Simulation summary

compound  symmetry  case  theory  result  measured
CuAlSiTe4  I-4  -3% biaxial strain in the (001) plane  DFT-HSE06  length of lattice vector a 5.915 Å; c-axis lattice parameter 11.59 Å; crystal density 5.152 g cm⁻³; mean nearest-neighbour distance 2.549 Å; shortest Si nearest-neighbour distance 2.528 Å; maximum distance from Si to its first-shell neighbors 2.528 Å  unstrained CuAlSiTe4 (tetragonal): density = 4.86 g/cm³ (calculated from X-ray cell)
AgAlS2  Pna21  chlorine replacing sulfur (site 2 of 2), 1 out of 16  DFT-r2SCAN  length of lattice vector a 6.613 Å; lattice parameter b 8.123 Å; c-axis lattice parameter 6.519 Å; mean distance between the dopant and its 4 nearest neighbours 2.849 Å; change in average atomic volume 2.701 %  -
Ac2MnNiO6  C2/m  germanium replacing manganese, 1 out of 4  DFT-r2SCAN  length of lattice vector a 9.614 Å; lattice parameter b 5.545 Å; c-axis lattice parameter 5.567 Å; mean distance between the dopant and its 6 nearest neighbours 1.896 Å; change in average atomic volume 0.466 %  -
ordered MgS0.8Te0.2  I-4m2  (001) in-plane biaxial strain of +2.25%  DFT-HSE06  length of lattice vector a 4.229 Å; c-axis lattice parameter 27.76 Å; crystal density 2.525 g cm⁻³; mean nearest-neighbour distance 2.507 Å; shortest Te nearest-neighbour distance 2.742 Å; maximum distance from Te to its first-shell neighbors 2.742 Å  -